{"formula": "Y2C3N6", "sg": "C2/m", "xc": "PET-OMat-S (machine-learned potential)", "unit-cell volume [Å³]": 285.7, "number of formula units Z": 2}
{"formula": "MgNi2O3", "sg": "C2/m", "xc": "PET-OMat-S (machine-learned potential)", "unit-cell volume [Å³]": 227.4, "number of formula units Z": 4, "volume per atom [Å³]": 9.474}
{"formula": "Sr2BN2(N3)", "sg": "P4/mmm", "xc": "r²SCAN", "unit-cell volume [Å³]": 127.8, "number of formula units Z": 1, "volume per atom [Å³]": 15.97}
{"formula": "CaBi2", "sg": "Cmcm", "xc": "r²SCAN+rVV10", "unit-cell volume (Z = 4) [Å³]": 367.0}
{"formula": "B2 NiGa", "sg": "Pm-3m", "xc": "rev-vdW-DF2", "unit-cell volume [Å³]": 24.46, "number of atoms in the cell": 2, "volume per atom [Å³]": 12.23}
{"formula": "Li2SiF6", "sg": "P-31m", "xc": "TM", "unit-cell volume (Z = 1) [Å³]": 79.88}
{"formula": "ZrSi3C4", "sg": "P3m1", "xc": "GFN1-xTB (tight binding)", "unit-cell volume [Å³]": 101.3, "number of formula units Z": 1}
{"formula": "BaGaAlSeS3", "sg": "Aem2", "xc": "r²SCAN", "unit-cell volume (Z = 4) [Å³]": 750.3}
{"formula": "Al2SnSe", "sg": "I-42d", "xc": "HSE", "unit-cell volume (16 atoms) [Å³]": 429.6}
{"formula": "TaHf2S2Se4", "sg": "P3m1", "xc": "rVV10", "unit-cell volume (Z = 1) [Å³]": 213.5, "volume per atom [Å³]": 23.72}
{"formula": "Ge(IO3)4", "sg": "P-1", "xc": "r²SCAN+rVV10", "unit-cell volume (Z = 1) [Å³]": 244.8}
{"formula": "BaSr2Ge4", "sg": "Immm", "xc": "r²SCAN", "unit-cell volume [Å³]": 397.5, "number of atoms in the cell": 14}
{"formula": "Ni2Pd4Cu3", "sg": "C2/m", "xc": "r²SCAN", "unit-cell volume (Z = 4) [Å³]": 466.6}
{"formula": "Sn6MgZnO8", "sg": "P1", "xc": "r²SCAN", "unit-cell volume [Å³]": 282.7, "number of atoms in the cell": 16}
{"formula": "SrGaP", "sg": "Pnma", "xc": "r²SCAN", "unit-cell volume [Å³]": 291.2, "number of formula units Z": 4}
{"formula": "MnPbTeO6", "sg": "P312", "xc": "GGA-PBEsol", "remark": "not the ground state", "unit-cell volume (Z = 1) [Å³]": 121.5, "volume per atom [Å³]": 13.50}
{"formula": "Mg4SeO3", "sg": "Pm-3m", "xc": "r²SCAN", "unit-cell volume (Z = 1) [Å³]": 99.81}
{"formula": "Na4Au2PAs", "sg": "Amm2", "xc": "r²SCAN", "unit-cell volume [Å³]": 350.9, "number of formula units Z": 2, "volume per atom [Å³]": 21.93}
{"formula": "In2NP", "sg": "P3m1", "xc": "SCAN", "unit-cell volume [Å³]": 80.93, "number of formula units Z": 1, "volume per atom [Å³]": 20.23}
{"formula": "Sb2SeS2", "sg": "P3m1", "xc": "r²SCAN", "unit-cell volume (Z = 1) [Å³]": 132.8}
{"formula": "Cs2K3NaH4Br2", "sg": "Amm2", "xc": "r²SCAN+D4", "unit-cell volume [Å³]": 773.3, "number of formula units Z": 2}
{"formula": "K2CoO2", "sg": "I4/mmm", "xc": "r²SCAN+rVV10", "unit-cell volume (10 atoms) [Å³]": 194.5, "volume per atom [Å³]": 19.45}
{"formula": "GaAl3N2As2", "sg": "P-4m2", "xc": "PET-OMat-S (machine-learned potential)", "unit-cell volume (8 atoms) [Å³]": 131.2, "volume per atom [Å³]": 16.40}
{"formula": "ZrTa2C3", "sg": "C2/c", "xc": "r²SCAN", "unit-cell volume (24 atoms) [Å³]": 280.0}